Computed values

crystal	space group	case	lab value	theory	remark	result
Si2(CN2)N2	Aea2	interstitial Ta	-	r2SCAN with HSE06 band edges	further charges may be stable	E_ZPL (electron capture, initial charge 0) 2.75 eV; Franck-Condon shift dFC for capture of an electron by a center of charge 0 0.82 eV; average phonon energy ⟨ħω⟩ for electron trapping at a defect of charge 0 97 meV; HR factor S, lower limit (e⁻ capture, charge state 0) 8.4; classical activation energy for non-radiative electron capture by a centre of charge 0 1.15 eV; luminescence peak if a centre of charge 0 captures an electron radiatively 1.94 eV
tetragonal SrMgIn₂	P4/mmm, No. 123	-	-	r²SCAN	-	energy width ΔE of the hyperbolic window 0.00 eV; avg. Im ε_inter for λ from 800 to 2500 nm 33
monoclinic Sr₂Rh₃O₈	C2/m, No. 12	-	-	r²SCAN	-	stiffness matrix element C11 166 GPa; stiffness matrix element C12 74.2 GPa; stiffness matrix element C13 93.1 GPa; stiffness matrix element C22 221 GPa; stiffness matrix element C23 114 GPa; stiffness matrix element C33 217 GPa
(001) monoclinic Na₃In(PO₄)₂ surface	C2/m, No. 12	half a plane of Na termination above O	-	r²SCAN	-	mean in-plane tensile surface stress 0.3 N/m
BaRaSr4S6	C2/m	-	-	r²SCAN	-	harmonic average of the effective mass of holes over crystal directions 0.588 m_0; highest phonon frequency at q = 0 for the cell used in the calculation 258.6 1/cm; energy relative to the composition-weighted average of RaSr₂S₃ and BaSr₂S₃ in their P-3m1 forms 1.385 meV atom⁻¹
rhombohedral La₄Ni₂InB₆	R-3m, No. 166	gap: HSE06, wavelength: 248, period: 100, width: 30, height: 150	-	Meep, on PBEsol	-	248 nm extinction ratio as a wire-grid polarizer 26.5 dB; wire grid polarizer transmission (248 nm) 47 %
monoclinic Li₆CoOF₆	C2/m, No. 12	-	-	r2SCAN+U	-	CBM effective mass 5.00 m_0
trigonal TiCl₃	P3₁, No. 144	-	TiCl3 (BiI3 type, R-3): formation enthalpy -172.5 kcal/mol, or -1.87 eV/atom (298 K)	r2SCAN+U+rVV10	-	heat of formation -1.9 eV atom⁻¹
tetragonal CrIrAl₅	P4/mmm, No. 123	-	-	r²SCAN	-	imaginary part of the interband dielectric function at 3 eV 13; imaginary part of the interband dielectric function at 5 eV 10
CaP3	P-1	-	-	r²SCAN	-	first moment of the normalized calcium partial phonon density of states 165 1/cm; first moment of the normalized phosphorus partial phonon density of states 282 1/cm
orthorhombic Sc₂ZrPdCu₂Al₃	Amm2, No. 38	-	-	r²SCAN	-	intrinsic resistivity at 300 K 57 uOhm cm
rhombohedral Sc₃IrO₆	R-3, No. 148	under biaxial strain of -1% in the (0001) plane	-	GGA-PBEsol	-	CBM effective mass 2.58 m_0
orthorhombic Ba₂InSbSe₅	Cmc2₁, No. 36	-	-	r2SCAN+rVV10	-	E(VB) − E(VB−1) 0.39 eV
monoclinic HfS₃	P2₁/m, No. 11	strained +5.4% in shear between [100] and [010]	-	HSE06+D3	-	mean nearest-neighbor separation 2.312 Å; shortest center-to-vertex distance in the S coordination polyhedron 2.056 Å; maximum distance from S to its first-shell neighbors 2.697 Å
triclinic AsS₂	P-1, No. 2	conduction electrons	-	HSE06 with spin–orbit coupling	-	Seebeck coefficient at 600 K and a carrier concentration of 1e+18 cm⁻³ -696 μV/K; Seebeck coefficient at 600 K and a carrier concentration of 1e+19 cm⁻³ -498 μV/K; Seebeck coefficient at 600 K and a carrier concentration of 1e+20 cm⁻³ -302 μV/K; Seebeck coefficient at 600 K and a carrier concentration of 1e+21 cm⁻³ -125 μV/K
In2Al2SbAs3	P-4m2	-1.5% uniaxial strain along [001]	-	r2SCAN+SOC	-	volume per atom 27 Å³/atom